Cs2Na2P2S6 [C2/m, #12] by r2SCAN+rVV10 => atomic volume 29.9 Å3/atom
Cr5Cu [P2/m, #10] by PBEsol => DOS within ~0.4 eV of E_F 0.972 states/eV per atom
Zr2Nb2AlGa [Cmcm, #63] by r2SCAN => atomic volume 19.2 Å3/atom
ErMgSn [I4/mmm, #139] by r2SCAN => interband imaginary permittivity ε″ at 3 eV 14, interband imaginary permittivity ε″ at 5 eV 8.0